Calculated properties

We ran r2SCAN on Mg₃In₆Sn₂ (P1, No. 1) and found that its average volume per atom is 25 Å3/atom.
When a neutral silver vacancy defect (Vac_Ag) in Ag₂CdSiSe₄ (I4̄2m, No. 121) (Ag-rich) is calculated with r2SCAN+rVV10, the formation energy of the unrelaxed defect is 0.83 eV.
When PdPt₂Cu (P4/mmm, No. 123) is calculated with r2SCAN, the ΔH_f is -0.1 eV per atom.
We ran B3LYP on rock-salt AgCl (Fm3̄m, No. 225) (r2SCAN-optimized structure) and found that its computed bandgap energy is 2.7 eV. Experimentally, AgCl (Fm-3m) has a band gap of 3.25 eV (0 K, indirect).
We ran revPBE on CsCl-type TlBr and found that its ΔH_f is -0.8 eV per atom. As measured, TlBr (Pm-3m) has a formation enthalpy of -173.2 kJ/mol (298.15 K).
We ran r2SCAN on Hf₄WZn₃ (P4/mmm, No. 123) and found that its average QTAIM charge of Hf is 1.14 e, its average QTAIM charge of W is -1.43 e and its average QTAIM charge of Zn is -1.04 e.
When KAl(CO3)2 (R-3) (at 300 K) is calculated with r2SCAN, the phonon thermal conductivity in the a direction inside one 100 nm grain is 5.6 W m⁻¹ K⁻¹, the lattice thermal conductivity along the b axis within a single 100 nm grain is 5.6 W m⁻¹ K⁻¹ and the phonon thermal conductivity in the c direction inside one 100 nm grain is 1.3 W m⁻¹ K⁻¹.
When NaSiBO₄ (P6₃, No. 173) is calculated with r2SCAN, the B/G ratio is 1.24, the P-wave velocity V_P is 8.12 km/s, the transverse sound velocity is 5.06 km/s, the average speed of sound is 5.57 km/s, the Debye temperature (Θ_D) is 764 K and the minimum lattice thermal conductivity is 2.2 W m⁻¹ K⁻¹.
We ran r2SCAN on Rb₂KHoF₆ (P2₁/c, No. 14) and found that its low-frequency dielectric constant is 8.
When CsFeBr₄ (Pnma, No. 62) is calculated with HSE06, the computed bandgap energy is 3.1 eV.
When barite-type BaBeF₄ is calculated with diffusion Monte Carlo on cohesion (with LDA's fixed nodes), the DMC atomization energy per atom is 5.34 eV per atom.
We ran r2SCAN+rVV10 on C₁₀H₉Mo₂N₃O₈ (P1̄, No. 2) and found that its shear modulus μ is 9.5 GPa, its Young's modulus E is 25.0 GPa, its Poisson's ratio is 0.32, its density is 2.43 g/cc, its B is 19.2 GPa and its universal elastic anisotropy index is 11.
When Zr₂PtCo₃Si₄ (P4̄m2, No. 115) is calculated with PET-OMat-S (machine-learned potential), the minimum optical phonon frequency ω_min at the Γ point (imaginary modes negative) is 87.72 cm-1.
When Sr₂Co₂As₂N (C2/m, No. 12) is calculated with r2SCAN, the stiffness coefficient c46 is 8.2 GPa.
When SrSO₄ (P6₄22, No. 181) (temperature: 300 K) is calculated with r2SCAN, the frequency at 90% cumulative lattice thermal conductivity for 100 nm grains is 144 cm-1.
We ran r2SCAN+rVV10 on Hg4CdSe5 (I-4m2) and found that its Im ε_inter at ħω = 0.5 eV is 4.2, its Im ε_inter at ħω = 0.75 eV is 3.8, its Im ε_inter at ħω = 1 eV is 3.8, its Im ε_inter at ħω = 1.25 eV is 3.6, its Im ε_inter at ħω = 1.5 eV is 3.7 and its Im ε_inter at ħω = 2 eV is 4.7.
When a-Ge₂₃As₄₂Te₃₅ (at.%) is calculated with r2SCAN+rVV10 (remark: a learned potential made the glass; its conductivities tend to be high), the k_min(300 K) in the Cahill-Pohl model is 0.30 W m⁻¹ K⁻¹, the high-temperature amorphous limit of thermal conductivity (Cahill–Pohl) is 0.31 W m⁻¹ K⁻¹, the compressional wave velocity is 2.53 km/s and the shear sound velocity is 1.39 km/s.
We ran r2SCAN+rVV10 on Ti₃SiC₂ MAX phase and found that its orientation-averaged shear modulus G is 151 GPa, its E_iso is 360 GPa, its orientation-averaged Poisson's ratio is 0.195, its second-order elastic constant C11 is 388 GPa, its second-order elastic constant C12 is 92.5 GPa and its second-order elastic constant C13 is 108 GPa. Measurements on it find a shear modulus of 143.8 GPa (polycrystal, 298 K, resonant ultrasound spectroscopy), a Young's modulus of 333 GPa (ceramic) and a Poisson's ratio of 0.2.
We ran r2SCAN shifted to the HSE06 gap on GaTiTaO₆ (P4₂nm, No. 102) and found that its E_onset (direct absorption, α = 1/μm) is 4.35 eV, its computed absorption edge offset above E_g is 0.84 eV, its E_onset (direct absorption, α = 10/μm) is 4.66 eV, its direct absorption coefficient at 589 nm is 0.00 per μm and its limiting efficiency of a 0.5-micrometre-thick solar cell based on the direct absorption spectrum is 0.0 %.
When cadmium on the indium site (Cd_In) (site 2 of 2) in In₂B₅N₇ (Cm, No. 8) (x_Cd = 16.7%) is calculated with AM05 (remark: doubtful), the M_tot per cell is 0.000 μB and the largest atomic spin magnetic moment is 0.000 μB.
When MgBeSe₂ (I4̄2d, No. 122) is calculated with LDA, the second-order elastic constant C33 is 75.67 GPa, the second-order elastic constant C44 is 40.72 GPa, the isotropic Poisson ratio (VRH) is 0.310, the polycrystalline longitudinal sound velocity is 5.145 km/s, the polycrystalline transverse sound velocity is 2.701 km/s and the Θ_D (elastic) is 329.1 K.
When a film of largely disordered LuZn on a-Al₂O₃, with 4.5 interfacial O atoms per nm² is calculated with r2SCAN (remark: a learned potential made the glass), the work function Φ of the detached electrode is 3.467 eV.
We ran r2SCAN on NaBi₃S₅ (C2/m, No. 12) and found that its ion-clamped dielectric constant (r²SCAN) is 10.62.
We ran r2SCAN on Ni8Pt2Zn (C2/m) and found that its net magnetization is 0.53 T and its spin polarization at E_F is -65 %.